Simulation summary

1. HgOS (Ama2, #40): HSE06 calculated bandgap 3.00 eV
2. Mn5Si3 (Cmmm, #65): r2SCAN elastic stiffness C44 114 GPa, elastic stiffness C55 112 GPa, elastic stiffness C66 102 GPa
3. Ni2BiBP2O10 (P21/m, #11): r2SCAN+U elastic stiffness C11 196 GPa, elastic stiffness C12 71.7 GPa, elastic stiffness C13 75.5 GPa, elastic stiffness C22 240 GPa, elastic stiffness C23 72.5 GPa, elastic stiffness C33 223 GPa
4. CuV7 (Im-3m, #229): PBEsol bulk modulus 196 GPa